DFT results

crystal	space group	method	energy above hull [meV/atom]	cohesive energy [eV/atom]	density [g/cm³]	formation energy with spin-orbit coupling [eV/atom]
NaU₃O₅S₃	No. 189	r²SCAN	11	6.11	7.18	-2.763